First-principles data

## ordered Ta0.25Nb0.75RuSb in P-43m
WC results
remark: doubtful: it includes the strain energy of another functional's geometry
mixing energy relative to TaRuSb and NbRuSb in the F-43m structure: -1.024 meV per atom